Simulation summary

MnAl2SeS3 (P1), at 600 K
functional: r²SCAN
lattice thermal conductivity: 4.2 W/(m K)
isotopically pure lattice thermal conductivity: 4.2 W/(m K)
lattice thermal conductivity in 100 nm grains: 2.6 W/(m K)
lattice thermal diffusivity: 2.4 mm²/s
isochoric heat capacity: 1.76 MJ/(m³ K)
heat capacity weighted anharmonic linewidth percent of frequency: 2.2

ZnTa2O6 (zinc tantalate) (P321, No. 150), at T = 600 K
functional: r²SCAN
lattice thermal conductivity (a): 2.7 W/(m K)
lattice thermal conductivity (b): 2.7 W/(m K)
lattice thermal conductivity (c): 3.4 W/(m K)

CsYCdTe3 (Cmcm, No. 63), at T = 300 K
functional: r2SCAN+rVV10
lattice thermal conductivity (a): 1.6 W/(m K)
lattice thermal conductivity (b): 0.53 W/(m K)
lattice thermal conductivity (c): 1.2 W/(m K)

CuPt2S4 (P2/m, No. 10), at T = 600 K
functional: r²SCAN
lattice thermal conductivity: 4.6 W/(m K)
isotopically pure lattice thermal conductivity: 4.6 W/(m K)
lattice thermal conductivity in 100 nm grains: 2.8 W/(m K)
lattice thermal diffusivity: 2.1 mm²/s
isochoric heat capacity: 2.24 MJ/(m³ K)
heat capacity weighted anharmonic linewidth percent of frequency: 2.7

FeSi4P4 (P1, No. 1), at T = 300 K
functional: r²SCAN
lattice thermal conductivity: 44 W/(m K)
isotopically pure lattice thermal conductivity: 45 W/(m K)
lattice thermal conductivity in 100 nm grains: 18 W/(m K)
lattice thermal diffusivity: 21 mm²/s
isochoric heat capacity: 2.08 MJ/(m³ K)
heat capacity weighted anharmonic linewidth percent of frequency: 0.26

IrBiP (P21/c), at 300 K
functional: r²SCAN
lattice thermal conductivity (a): 21 W/(m K)
lattice thermal conductivity (b): 23 W/(m K)
lattice thermal conductivity (c): 22 W/(m K)

PtCrSbO6 (P4_2nm, No. 102), at T = 600 K
functional: r2SCAN+U
lattice thermal conductivity: 14 W/(m K)
isotopically pure lattice thermal conductivity: 14 W/(m K)
lattice thermal conductivity in 100 nm grains: 9.2 W/(m K)
lattice thermal diffusivity: 4.1 mm²/s
isochoric heat capacity: 3.46 MJ/(m³ K)
heat capacity weighted anharmonic linewidth percent of frequency: 1.3

AgSbO3 (silver antimonate) (C2/m, No. 12), at T = 300 K
functional: r²SCAN
lattice thermal conductivity: 2.7 W/(m K)
isotopically pure lattice thermal conductivity: 2.7 W/(m K)
lattice thermal conductivity in 100 nm grains: 2.1 W/(m K)
lattice thermal diffusivity: 1.2 mm²/s
isochoric heat capacity: 2.27 MJ/(m³ K)
heat capacity weighted anharmonic linewidth percent of frequency: 3.0

Sr4RuO6 (R-3c), at 600 K
functional: r²SCAN
lattice thermal conductivity (a): 2.2 W/(m K)
lattice thermal conductivity (b): 2.2 W/(m K)
lattice thermal conductivity (c): 2.7 W/(m K)

Cs3Sr2UTe6 (C2/m, No. 12), at T = 300 K
functional: r2SCAN+rVV10
lattice thermal conductivity (a): 1.3 W/(m K)
lattice thermal conductivity (b): 1.1 W/(m K)
lattice thermal conductivity (c): 1.2 W/(m K)

BiNiO3 (bismuth nickelate) (R3, No. 146), at T = 600 K
functional: r2SCAN+U
lattice thermal conductivity (a): 2.8 W/(m K)
lattice thermal conductivity (b): 2.8 W/(m K)
lattice thermal conductivity (c): 2.5 W/(m K)

Cu5O2(AsO4)2 (P-1), at 300 K
functional: r²SCAN
lattice thermal conductivity: 2.4 W/(m K)
isotopically pure lattice thermal conductivity: 2.4 W/(m K)
lattice thermal conductivity in 100 nm grains: 2.0 W/(m K)
lattice thermal diffusivity: 0.87 mm²/s
isochoric heat capacity: 2.73 MJ/(m³ K)
heat capacity weighted anharmonic linewidth percent of frequency: 4.3

Sr3AlO4F (I4/mcm, No. 140), at T = 300 K
functional: r²SCAN
lattice thermal conductivity (a): 1.9 W/(m K)
lattice thermal conductivity (b): 1.9 W/(m K)
lattice thermal conductivity (c): 1.7 W/(m K)

K2CaThSe4 (P2/m), at 600 K
functional: r2SCAN+rVV10
lattice thermal conductivity (a): 1.2 W/(m K)
lattice thermal conductivity (b): 1.9 W/(m K)
lattice thermal conductivity (c): 0.91 W/(m K)

Cs3SbS3 (P2_13, No. 198), at T = 300 K
functional: r2SCAN+rVV10
lattice thermal conductivity: 0.21 W/(m K)
isotopically pure lattice thermal conductivity: 0.21 W/(m K)
lattice thermal conductivity in 100 nm grains: 0.20 W/(m K)
lattice thermal diffusivity: 0.21 mm²/s
isochoric heat capacity: 1.04 MJ/(m³ K)
heat capacity weighted anharmonic linewidth percent of frequency: 7.6

Zn3Mn9O16 (P-4m2, No. 115), at T = 600 K
functional: r2SCAN+U
lattice thermal conductivity (a): 8.8 W/(m K)
lattice thermal conductivity (b): 8.8 W/(m K)
lattice thermal conductivity (c): 4.7 W/(m K)